First-principles data

r²SCAN gives Sc2CBi (No. 166) an ε_2 at 0.5 eV excluding the intraband (Drude) term of 35, an ε_2 at 0.75 eV excluding the intraband (Drude) term of 32, an ε_2 at 1 eV excluding the intraband (Drude) term of 34, an ε_2 at 1.25 eV excluding the intraband (Drude) term of 28, an ε_2 at 1.5 eV excluding the intraband (Drude) term of 12 and an ε_2 at 2 eV excluding the intraband (Drude) term of 12. r²SCAN predicts that BaCa4 (No. 71) has a magnetization M of 0.05 μB/atom. r²SCAN gives CsV2TeO8 (P-3) an ε_1 at 633 nm of 1.1 and an optical dielectric constant (imaginary part, 633 nm) of 0.11. r2SCAN+rVV10 gives glassy Hf0.52Al0.48OxNy (N/(N+O) = 0.5) (remark: a learned potential made the glass) a κ_min (Cahill-Pohl, 300 K) of 1.1 W/m-K, a κ_min (Cahill-Pohl, high-T limit) of 1.2 W/m-K, a longitudinal sound velocity of 5.54 km s⁻¹ and a v_T of 2.95 km s⁻¹. GGA-PBEsol gives ZrTiNi4Si4 (No. 65) an electronic DOS in a window of about ±0.4 eV centered on the Fermi energy of 0.659 states/eV per atom, a G_Hill of 79.81 GPa, an aggregate Young's modulus Y (VRH) of 209.0 GPa, a frequency of the highest optical mode at Γ in the computed cell of 525.0 1/cm, an energy relative to the composition-weighted average of ZrNi2Si2 and TiNi2Si2 in their I4/mmm forms of 9.338 meV/atom and a VRH Poisson's ratio of 0.309. r²SCAN predicts that Mg2ZrZn9 (No. 166) has a n(Zr 4d) per atom summed over filled states of 3.8, a Zr 4d-band center vs. E_F (occupied states) of -1.92 eV, a n(Zn 3d) per atom summed over filled states of 10 and a Zn 3d-band center vs. E_F (occupied states) of -7.98 eV. r²SCAN gives MgRh2Zn3 (No. 11) an ε_2 at 3 eV excluding the intraband (Drude) term of 9.0 and an ε_2 at 5 eV excluding the intraband (Drude) term of 8.2. HSE predicts that Si4CGe3 (No. 156) has a heat of formation of 0.32 eV per atom. r²SCAN predicts that MgCd2Hg2S5 (No. 160) (under 4 GPa pressure) has a m_e* of 0.12 m_e. r2SCAN+rVV10 predicts that C24H24CuN6O14S2 (No. 2) has a site-resolved magnetic moment (Cu) of 0.64 Bohr magnetons. r²SCAN gives Ta4Nb5 (No. 164) an elastic stiffness constant C11 of 254 GPa, an elastic stiffness constant C12 of 153 GPa, an elastic stiffness constant C13 of 162 GPa, an elastic stiffness constant C33 of 238 GPa, an elastic stiffness constant C44 of 53.0 GPa and an elastic stiffness constant C14 of 7.8 GPa. optB88-vdW predicts that In4NAs3 (No. 25) has a volume per atom of 25.9 Å³/atom.